Simulation summary

| compound | symmetry | theory | compression modulus [GPa] |
|---|---|---|---|
| CuCa2O3 | No. 71 | BEEF-vdW | 104 |
| K2Hg3F8 | C2/m | r2SCAN | 33 |
| InMnTeO6 | No. 7 | r2SCAN+U | 176 |
| Tc4LaGe2 | No. 65 | r2SCAN | 153 |
| Au6TiY | No. 25 | PBEsol | 146 |
| SnPd2Si | No. 11 | r2SCAN | 121 |
| CuAsF6 | No. 225 | r2SCAN | 57 |
| AlIn6P5Sb2 | No. 160 | MACE-MPA-0+D3(BJ) (machine-learned potential) | 62 |
| Ca2LaAg | P4mm | r2SCAN | 26 |
| CaMn3Ti4O12 | Im-3 | r2SCAN | 210 |
| Cu6B12O25 | No. 1 | r2SCAN+U | 177 |
| Na3FeS3O12 | No. 148 | r2SCAN+U | 45 |